First-principles data

Within r2SCAN+rVV10, PdLa2As (Cmcm) is found to have a smallest palladium–palladium separation d_min of 2.87 Å and a nearest-neighbour bond length d(La–As) of 2.97 Å.
Within r2SCAN+U, V2TaO6 (Amm2) is found to have a nearest-neighbour bond length d(V–O) of 1.79 Å and a nearest-neighbour bond length d(Ta–O) of 1.90 Å.
Within r2SCAN+rVV10, SnCuTl2Br5 (Cmc2_1) is found to have a nearest-neighbour bond length d(Cu–Br) of 2.44 Å, a nearest-neighbour bond length d(Sn–Br) of 2.75 Å and a nearest-neighbour bond length d(Tl–Br) of 3.18 Å.
NiEuGe2 (Cmcm) was studied in r²SCAN, where its nearest-neighbour bond length d(Ni–Ge) equals 2.33 Å and its nearest-neighbour bond length d(Eu–Ge) equals 3.17 Å.
U2N3 (Ia-3) was studied in r²SCAN, where its nearest-neighbour bond length d(U–N) equals 2.26 Å.
Within r²SCAN, HfNp2UN4 (P2/m) is found to have a nearest-neighbour bond length d(Hf–N) of 2.25 Å, a nearest-neighbour bond length d(U–N) of 2.35 Å and a nearest-neighbour bond length d(Np–N) of 2.45 Å.
Within r²SCAN, Rh2PtSn2 (Cmc21) is found to have a nearest-neighbour bond length d(Rh–Sn) of 2.63 Å and a nearest-neighbour bond length d(Pt–Sn) of 2.68 Å.
Within r²SCAN, Pt14RhCr (P4/mmm) is found to have a nearest-neighbour bond length d(Cr–Pt) of 2.74 Å, a smallest platinum–platinum separation d_min of 2.74 Å and a nearest-neighbour bond length d(Rh–Pt) of 2.75 Å.
Within r2SCAN+rVV10, Fr3PaSe4 (Cmmm) is found to have a nearest-neighbour bond length d(Pa–Se) of 2.66 Å and a nearest-neighbour bond length d(Fr–Se) of 3.50 Å.
AlMgLa3Se7 (P6_3) was studied in r2SCAN+rVV10, where its nearest-neighbour bond length d(Al–Se) equals 2.35 Å, its nearest-neighbour bond length d(Mg–Se) equals 2.71 Å and its nearest-neighbour bond length d(La–Se) equals 2.99 Å.
Pt5CoAs (P4/mmm) was studied in r²SCAN, where its nearest-neighbour bond length d(Pt–As) equals 2.53 Å, its nearest-neighbour bond length d(Co–Pt) equals 2.76 Å and its smallest platinum–platinum separation d_min equals 2.76 Å.
Within r²SCAN, ZnTa2O6 (Pbcn) is found to have a nearest-neighbour bond length d(Ta–O) of 1.93 Å and a nearest-neighbour bond length d(Zn–O) of 1.97 Å.
AuPS2 (Cm) was studied in r2SCAN+rVV10, where its nearest-neighbour bond length d(P–S) equals 1.94 Å and its nearest-neighbour bond length d(Au–P) equals 2.37 Å.
Within r2SCAN+rVV10, SnU3Rb4S12 (Im-3m) is found to have a nearest-neighbour bond length d(U–S) of 2.46 Å, a nearest-neighbour bond length d(Sn–S) of 2.70 Å and a nearest-neighbour bond length d(Rb–S) of 3.65 Å.
Ir3Ca2O8 (R-3m) was studied in r²SCAN, where its nearest-neighbour bond length d(Ir–O) equals 2.00 Å and its nearest-neighbour bond length d(Ca–O) equals 2.31 Å.
Within r²SCAN, Au14MnSb (Amm2) is found to have a smallest gold–gold separation d_min of 2.88 Å, a nearest-neighbour bond length d(Mn–Au) of 2.89 Å and a nearest-neighbour bond length d(Au–Sb) of 2.93 Å.
CrMnBr6 (C2/m) was studied in r2SCAN+U+rVV10, where its nearest-neighbour bond length d(Cr–Br) equals 2.51 Å and its nearest-neighbour bond length d(Mn–Br) equals 2.57 Å.
Na6SbP (P-6m2) was studied in r2SCAN+rVV10, where its smallest sodium–sodium separation d_min equals 2.91 Å, its nearest-neighbour bond length d(Na–P) equals 2.92 Å and its nearest-neighbour bond length d(Na–Sb) equals 2.96 Å.
C6H3N5 (P21/c) was studied in r2SCAN+rVV10, where its nearest-neighbour bond length d(C–H) equals 1.08 Å, its nearest-neighbour bond length d(C–N) equals 1.16 Å, its smallest nitrogen–nitrogen separation d_min equals 1.30 Å and its smallest carbon–carbon separation d_min equals 1.37 Å.
K3Ta2AsSe11 (Cc) was studied in r2SCAN+rVV10, where its smallest selenium–selenium separation d_min equals 2.35 Å, its nearest-neighbour bond length d(Ta–Se) equals 2.35 Å, its nearest-neighbour bond length d(As–Se) equals 2.39 Å and its nearest-neighbour bond length d(K–Se) equals 3.26 Å.
Within r²SCAN, LaYSc2Co (P4/mmm) is found to have a nearest-neighbour bond length d(Sc–Co) of 2.52 Å, a nearest-neighbour bond length d(Y–Co) of 2.62 Å and a nearest-neighbour bond length d(La–Y) of 3.56 Å.
Nd4GeO8 (Pnma) was studied in r²SCAN, where its nearest-neighbour bond length d(Ge–O) equals 1.77 Å and its nearest-neighbour bond length d(Nd–O) equals 2.26 Å.
TiCo6Ge6 (P6/mmm) was studied in r²SCAN, where its nearest-neighbour bond length d(Co–Ge) equals 2.38 Å, its smallest germanium–germanium separation d_min equals 2.52 Å and its nearest-neighbour bond length d(Ti–Ge) equals 2.56 Å.
Within r²SCAN, Mn2Li14S9 (P-3) is found to have a nearest-neighbour bond length d(Mn–S) of 2.39 Å and a nearest-neighbour bond length d(Li–S) of 2.41 Å.